Calculated properties

Co2PtRh in I-4m2, No. 119 / DFT-PBEsol / elastic constant C12: 199.7 GPa / elastic constant C13: 186.3 GPa / elastic constant C33: 346.3 GPa / elastic constant C44: 158.2 GPa / largest spin moment on one atom: 1.807 μB / Poisson's ratio (Hill average): 0.301